[hybrid DFT (HSE06)] ThNF (thorium nitride fluoride) in R-3m, +2.25% (0001) biaxial strain (remark: doubtful: two programs disagree under PBEsol): minimum first-shell distance around F = 2.608 Å
[DFT (r2SCAN)] Fe2NiSi in I4/mmm: electronic density of states at the Fermi level N(EF) = 0.34 per eV per atom
[PET-OMat-S (machine-learned potential)] Cd2P3SbSi2 in C2: ΔHf = -0.1 eV per atom
[N12] F3OW, vanadium dopant on a tungsten site in a sheet, sublattice concentration 1/4: work function φ = 6.4 eV
[DFT-LDA] HfS7Sn3Te in Pm (remark: doubtful: it includes the strain energy of another functional's geometry): ΔHf = -0.8 eV per atom
[TM] Au6Cu3Ga2 in P-1 (remark: doubtful: it includes the strain energy of another functional's geometry): ΔHf = -0.1 eV per atom
[DFT (r2SCAN)] Al2BaGeS6 in P1, 600 K: median free path ℓ of the phonons that carry heat = 3.6 nm, median velocity of the phonons responsible for heat conduction = 1.8 km/s, median τph (heat carriers) = 1.9 ps
[DFT (r2SCAN)] Pt3Ag2 in Cm: partial DOS of Pt 5d states at EF per eV and Pt atom = 1.19, partial DOS of Ag 4d states at EF per eV and Ag atom = 0.10
[r2SCAN+rVV10] Bi3TeY4 in I4/mmm: plasma energy ħω_p = 3.36 eV, root-mean-square Fermi velocity = 7.22 ×10⁵ m/s, ρ0λ product = 31.7 ×10⁻¹⁶ Ω m², lowest Drude plasma frequency = 3.32 eV, max. plasma freq. = 3.39 eV, resistivity–mean free path product along the best axis = 30.4 ×10⁻¹⁶ Ω m²
[vdW-DF-cx] Magnéli phase tetratitanium heptoxide: ΔHf = -3.1 eV per atom; vs expt.: formation enthalpy -3404.5 kJ/mol (single crystal, 298.15 K, 3rd law equilibria)
[DFT (PBEsol)] Br6CdV2, neutral missing bromine atom (Va_{Br}) (next to 3 V) in a sheet, 27 atoms per supercell (remark: not the ground state): conduction band minimum below the vacuum level = 3.6 eV
[r2SCAN+U] CoO8P2W in P21/m: average Bader charge of Co = 1.50 e, average Bader charge of W = 2.60 e, average Bader charge of P = 3.87 e, average Bader charge of O = -1.48 e